Computed values

We ran SevenNet-0 (machine-learned potential) on LiCuSi (P6̄2m) and found that its cell volume is 124.5 Å³ and its number of formula units Z is 3.
When Y₅NiSe₄ (I4/m) is calculated with r²SCAN+rVV10, the cell volume is 470.9 Å³ and the number of formula units Z is 2.
When Ti₂Ru₆C (Fm3̄m) is calculated with MS-B86bl, the cell volume (36 atoms) is 476.3 Å³.
We ran rev-vdW-DF2 on PbHgSSe (R3m) and found that its cell volume (hexagonal axes, Z = 3) is 386.2 Å³ and its volume per atom is 32.18 Å³.
When YMoN₃ (Ama2) is calculated with PET-OMAD-S (machine-learned potential), the cell volume is 288.8 Å³, the number of formula units Z is 4 and the volume per atom is 14.44 Å³.
We ran GGA-PBE on MnAlSi (P4mm) and found that its cell volume is 147.1 Å³ and its number of atoms in the cell is 12.
When Al₆BP₇ (R3m) is calculated with r²SCAN, the cell volume (hexagonal axes, Z = 3) is 810.4 Å³.
When YAgS₂ (I4₁md) is calculated with r²SCANh, the cell volume (16 atoms) is 351.8 Å³ and the volume per atom is 21.99 Å³.
When V2AlC MAX phase (P63/mmc) is calculated with optB88-vdW, the cell volume is 95.84 Å³, the number of atoms in the cell is 8 and the volume per atom is 11.98 Å³.
We ran r²SCAN on SrCu4Sn2 (I4/mcm) and found that its cell volume (28 atoms) is 518.0 Å³.
When ZnGa2As2 (P-3m1) is calculated with r²SCAN+rVV10, the cell volume (40 atoms) is 854.0 Å³.
When MgRhP (Pnma) is calculated with r²SCAN, the cell volume is 176.9 Å³ and the number of formula units Z is 4.
When ZnSb₂ (P2₁/c) is calculated with r²SCAN, the cell volume (Z = 8) is 744.2 Å³ and the volume per atom is 31.01 Å³.
When Sc3HfZr2Ni6 (C2/m) is calculated with HISS, the cell volume is 381.9 Å³ and the number of atoms in the cell is 24.
We ran r²SCAN on Ru2VGe (Fm-3m) and found that its cell volume is 214.1 Å³, its number of atoms in the cell is 16 and its volume per atom is 13.38 Å³.
We ran r²SCAN+D3(BJ) on ZrPd₂Au (Fmmm) and found that its cell volume is 263.0 Å³ and its number of atoms in the cell is 16.